r²SCAN + spin-orbit coupling run on trirutile-type lithium hexafluorogermanate, electrons finished: S (900 K, doping 1e+18 cm⁻³) = -615 uV/K, S (900 K, doping 1e+19 cm⁻³) = -417 uV/K, S (900 K, doping 1e+20 cm⁻³) = -226 uV/K, S (900 K, doping 1e+21 cm⁻³) = -72 uV/K
r²SCAN with HSE06 band edges run on NbPt2 contact on AlN(0001) (remark: this method failed its lab check) finished: electron barrier height = 2.99 eV, hole barrier height = 2.62 eV
B3LYP run on orthorhombic caesium lead bromide (space group No. 62), structure relaxed with r2SCAN+rVV10 finished: computed minimum direct band gap = 3.08 eV
r2SCAN run on In5Mg3Pd4 (space group No. 215) finished: ρ_calc = 6.982 g/cm3, nearest-neighbor distance averaged over all atoms = 2.746 angstrom, cell length a = 6.342 angstrom, mean bond length between the Pd site and its 8 nearest neighbours = 2.746 angstrom
SevenNet-l3i5 (machine-learned potential) run on InCr2B2 (space group No. 65), +1.5% [010] uniaxial strain (remark: without LO-TO splitting) finished: highest optical phonon frequency at Γ = 963 cm-1
r2SCAN run on PbPt2O4 (space group P-1), (001) surface, ending in Pt over Pb and, on the other side, ending in Pb over O finished: mean surface excess energy per unit area = 1.36 J/m², tensile surface stress averaged over both faces and all in-plane directions = 0.3 N/m
r²SCAN+rVV10 run on LaIn2Sb2 (space group Cmcm) finished: Vzz at the La nucleus = 6.00 ×10²¹ V/m², η of the EFG at La = 0.39, absolute value of the nuclear quadrupole coupling constant of lanthanum = 29.9 MHz, highest-frequency La NQR line = 6.31 MHz
r2SCAN run on Ir2Mg5La(0 1 1) surface (space group No. 71), terminated by half a layer of La over Mg finished: direction-averaged surface stress (tensile positive) = 0.5 N/m
r2SCAN run on ordered Mg0.6Zn0.4S (space group No. 160) (remark: without LO-TO splitting) finished: highest optical phonon frequency at Γ = 414 cm-1
HSE06 + spin-orbit coupling run on Zr2HfCa3N6 (space group No. 12) finished: undoped electrical conductivity over relaxation time at 900 K = 0.0017 ×10¹⁸ per Ω m s
r²SCAN+rVV10 run on Ga2AuAgTe4 (space group No. 7) finished: net spin moment = 0.0 μ_B/atom
r²SCAN + spin-orbit coupling run on Ag3PO4 (space group I-42m), holes (remark: The undoped crystal's own electrons and holes change the coefficient by 10 μV/K or more up to 10¹⁹ per cm³ at 600 K and up to 10²⁰ at 900 K, and the second set's often at heavier doping and lower temperature too. Those values, of which some even have their sign reversed, hang on the gap, and on giving electrons and holes the same relaxation time. r2SCAN usually makes a gap too narrow. HSE06 gives these bands a gap of 1.64 eV) finished: S (300 K, doping 1e+18 cm⁻³) = 663 uV/K, S (300 K, doping 1e+19 cm⁻³) = 466 uV/K, S (300 K, doping 1e+20 cm⁻³) = 275 uV/K, S (300 K, doping 1e+21 cm⁻³) = 114 uV/K
r²SCAN+rVV10 run on Ba2Ag2NpS5 (space group C2/m) finished: avg. Bader charge (Ag) = 0.34 e, avg. Bader charge (Ba) = 1.48 e, avg. Bader charge (Np) = 2.00 e, avg. Bader charge (S) = -1.13 e
r2SCAN run on MoZr2CuN4 (space group No. 1) finished: ρ_calc = 6.71 g/cm3, formation energy with respect to competing phases = 94 meV atom⁻¹, cohesive energy Ec = 6.13 eV atom⁻¹, total DOS at the Fermi energy = 0.15 per eV per atom
r2SCAN run on Au3RhSc4 (space group No. 47) finished: second-order elastic constant C11 = 161 GPa, second-order elastic constant C12 = 103 GPa, second-order elastic constant C13 = 105 GPa, second-order elastic constant C22 = 181 GPa, second-order elastic constant C23 = 81.0 GPa, second-order elastic constant C33 = 182 GPa
rVV10 run on OsNa2Cl6 (space group No. 148), (0001) biaxial strain, ε = -0.5% finished: atomic volume = 23 Å3/atom
MVS run on Sr4MgO5 (space group I4/m) finished: computed E_gap = 4.2 eV
r²SCAN+DMFT at 600 K with a fixed double counting run on Mn2TiScGe2 (space group No. 189), double counting: fixed, bands: r2scan, kelvin: 600 finished: magnetic-ion contribution to the states at the poorer edge of the DMFT gap (0 if there is no gap or a wide band sets it) = 0.00 %
r²SCAN+DMFT at 600 K with no U on the anions run on RhTlO3 (space group No. 227), double counting: following, bands: r2scan, kelvin: 600 finished: magnetic-ion contribution to the states at the poorer edge of the DMFT gap (0 if there is no gap or a wide band sets it) = 0.00 %
r²SCAN with HSE06 band edges run on Be on ZnSe(001) (remark: this method failed a lab check: a barrier's change between two contacts on one III–V crystal; this method failed a lab check: a barrier's change between two nitrides or other such compounds on Si or Ge) finished: electron barrier height = 0.875 eV, hole barrier height = 1.42 eV
HSE06 run on monoclinic zirconium(IV) oxide, oxygen divacancy (V_O–V_O) (remark: at or just beyond a band edge in HSE06) finished: (3-/2-) level relative to the valence band maximum = 5.23 eV, (3-/2-) level's depth below the conduction band minimum = -0.02 eV
r2SCAN run on ordered Cd0.5Hg0.5Te (space group No. 115), 1/1 SL finished: ρ_calc = 6.669 g/cm3, nearest-neighbor distance averaged over all atoms = 2.840 angstrom, cell length a = 4.648 angstrom, unit-cell edge length c = 6.548 angstrom, average nearest-neighbor distance around Cd (CN = 4) = 2.838 angstrom, average nearest-neighbor distance around Hg (CN = 4) = 2.847 angstrom
r2SCAN run on BeCd3S4 (space group No. 121), at a temperature of 300 K finished: lattice thermal conductivity κL of an individual 100 nm crystallite along the a axis = 3.1 W/(m K), intragranular κ_lat along the b axis (grain size 100 nm) = 3.1 W/(m K), κL along c in a single 100 nm grain = 2.5 W/(m K)
r²SCAN+U+rVV10 run on TiSrCsI6 (space group No. 1) finished: opposite-spin valence band edge below the VBM = 0.43 eV, CBM offset between the two spin channels = 0.70 eV
HSE06 + spin-orbit coupling run on InScTe3 (space group No. 36) finished: intrinsic electron or hole concentration at 600 K = 1.3e+16 per cm³, intrinsic electron or hole concentration at 900 K = 4e+17 per cm³
r²SCAN+rVV10 with HSE06 band edges run on tetragonal CuGaSe2(110)/cubic Si(100), coincidence cell 3 finished: barrier height for holes going from the film to the substrate = -0.126 eV, barrier height for electrons going from the substrate to the film = 0.122 eV
r²SCAN+U run on PuSrK2Br6 (space group No. 14) finished: E_above_hull = 7 meV atom⁻¹, ρ_calc = 4.03 g/cm3
r²SCAN+rVV10 run on RhPtTe2 (space group No. 160) finished: Pt-5d N(EF) per eV per Pt atom = 0.26, Rh-4d N(EF) per eV per Rh atom = 0.58, Te-5s N(EF) per eV per Te atom = 0.023, Te-5p N(EF) per eV per Te atom = 0.54
r²SCAN+U run on nickel(II) stannate (space group No. 148) finished: Λ50 (r2SCAN+U phonon BTE, 300 K) = 108.3 nm, four-phonon contribution to the total scattering rate of heat-carrying phonons at room temperature (BTE, r2SCAN+U) = 3.4 %, increase in κL for isotopically pure versus natural material at room temperature in r2SCAN+U = 2.1 %
spin-polarised G0W0@HSE06 (with PBEsol+U's spin-orbit coupling added) run on VMg5O6 (space group No. 12), start: HSE06 finished: QP band gap Eg (G0W0/HSE06, with SOC) = 4.42 eV, conduction band edge spin splitting (HSE06+G0W0 with SOC) = 0.00 eV, HSE06+G0W0+SOC energy of the lowest empty d level relative to the conduction band minimum = 1.82 eV
HSE06 run on zinc blende ZnS, sulfur divacancy (V_S–V_S) (remark: shallow levels aren't counted) finished: most positive stable charge state = 4 e, lowest stable charge state q_min = -2 e
r2SCAN run on Pa4CdO10 (space group No. 87) finished: O 2p orbital occupancy per atom = 4.7, centre of gravity of the occupied O 2p states with respect to the Fermi energy = -5.67 eV